DFT results

r²SCAN predicts that Ca4Sr2TeSe2S3 (C2) has a volume of the conventional unit cell (Z = 2) of 652.5 Å³. r²SCAN predicts that WIr12In3B2 (P-4m2) has a volume of the conventional unit cell of 258.8 Å³ and a number of atoms in the cell of 18. HSE predicts that Al7MgSr2 (P-4m2) has a volume of the conventional unit cell of 228.0 Å³ and a number of atoms in the cell of 10. GGA-PBEsol predicts that GaCuBeSe3 (Cm) has a volume of the conventional unit cell of 237.8 Å³ and a number of atoms in the cell of 12. r2SCANh gives NbRb2OCl5 (I4mm) a volume of the conventional unit cell of 499.9 Å³, a number of atoms in the cell of 18 and a volume per atom of 27.77 Å³. EAM (force field) gives L12 Pt3Ag (Pm-3m) a volume of the conventional unit cell (4 atoms) of 60.25 Å³. GGA-PBE gives scheelite-type HfGeO4 a volume of the conventional unit cell (Z = 4) of 252.7 Å³ and a volume per atom of 10.53 Å³. r²SCAN predicts that Al2Pd8Ta (Immm) has a volume of the conventional unit cell of 333.1 Å³ and a number of formula units Z of 2. r2SCANh gives NbCs2SF5 (I4mm) a volume of the conventional unit cell of 438.3 Å³ and a number of formula units Z of 2. PBE+U gives Au2Ir7Gd3 (R-3m) a volume of the conventional unit cell (hexagonal axes) of 668.2 Å³ and a number of atoms in the cell of 36. r²SCAN predicts that LaNiF7 (P-1) has a volume of the conventional unit cell (Z = 2) of 204.8 Å³ and a volume per atom of 11.38 Å³. PET-OMat-S (machine-learned potential) predicts that Mn2FeIn (F-43m) (remark: not the ground state) has a volume of the conventional unit cell of 227.5 Å³ and a number of formula units Z of 4. GGA-PBE gives Cd2SO4 (P2/c) a volume of the conventional unit cell of 249.5 Å³, a number of atoms in the cell of 14 and a volume per atom of 17.82 Å³. PBE0 predicts that AgRbF4 (P4_2/m) has a volume of the conventional unit cell (Z = 2) of 351.2 Å³. PET-OMat-S (machine-learned potential) predicts that La2Cr2CSi2 (I4/mmm) has a volume of the conventional unit cell (14 atoms) of 267.8 Å³ and a volume per atom of 19.13 Å³. r²SCAN gives Al4Pt5W (P4/mmm) a volume of the conventional unit cell of 145.2 Å³ and a number of formula units Z of 1. r²SCAN predicts that Be2SeI2 (I-4m2) has a volume of the conventional unit cell (Z = 2) of 264.1 Å³. SevenNet-0 (machine-learned potential) predicts that Pt3CoIr4Sr8 (R3m) has a volume of the conventional unit cell (hexagonal axes, 48 atoms) of 1669 Å³ and a volume per atom of 34.77 Å³. r²SCAN predicts that PtK2Te2 (Cmc2_1) has a volume of the conventional unit cell (20 atoms) of 671.1 Å³ and a volume per atom of 33.56 Å³. GGA-PBE gives ZrHfO4 (R-3m) a volume of the conventional unit cell (hexagonal axes, 18 atoms) of 199.8 Å³ and a volume per atom of 11.10 Å³. vdW-DF3-opt2 predicts that zinc-blende CdTe (F-43m) has a volume of the conventional unit cell (8 atoms) of 279.9 Å³. SevenNet-l3i5+D3(BJ) (machine-learned potential) gives ZrSi2O6 (C2) a volume of the conventional unit cell of 277.8 Å³, a number of atoms in the cell of 18 and a volume per atom of 15.43 Å³. MACE-MPA-0 (machine-learned potential) predicts that MnFe (P4/mmm) has a volume of the conventional unit cell of 21.53 Å³ and a number of formula units Z of 1. rVV10 gives Ge2BiSbS5 (R3m) a volume of the conventional unit cell (hexagonal axes, 27 atoms) of 663.5 Å³. PET-OMAD-S (machine-learned potential) gives Cu2TiZr (Amm2) a volume of the conventional unit cell of 123.3 Å³, a number of atoms in the cell of 8 and a volume per atom of 15.41 Å³. r2SCAN+rVV10 gives trigonal MnBi2Se4 a volume of the conventional unit cell (hexagonal axes) of 554.4 Å³ and a number of atoms in the cell of 21. r²SCAN predicts that TiFe5S8 (R-3m) has a volume of the conventional unit cell (hexagonal axes) of 739.6 Å³ and a number of atoms in the cell of 42. GGA-PBEsol gives Ga4Al2PBi4Sb (P1) a volume of the conventional unit cell (12 atoms) of 347.1 Å³ and a volume per atom of 28.93 Å³. GGA-PBEsol gives Mn5Si2 (C2/m) a volume of the conventional unit cell (Z = 2) of 147.7 Å³. r²SCAN gives In3Y3Ca2Te8 (R-3m) a volume of the conventional unit cell (hexagonal axes, Z = 3) of 1617 Å³ and a volume per atom of 33.69 Å³. PET-MAD-S 1.6 (machine-learned potential) gives Mg3Pb2S4Se (R3m) a volume of the conventional unit cell (hexagonal axes) of 829.9 Å³ and a number of formula units Z of 3. r²SCAN predicts that CdSr4S5 (I4/m) has a volume of the conventional unit cell (Z = 2) of 524.3 Å³.